Within r²SCAN, tetragonal Zr2Zn (I4/mmm, No. 139) is found to have a ρλ figure of merit for basal-plane transport of 10.48 10⁻¹⁶ Ω m² and an out-of-plane (c-axis) ρλ product of 17.21 10⁻¹⁶ Ω m².